With r2SCAN+rVV10, we obtain for P-4m2 AlGaAs2(100) [zincblende (110)] on P21/m In6S7(100) a work of separation of 1.05 J/m², a shortest distance across of 2.24 Å and an interface dipole of -0.47 eV.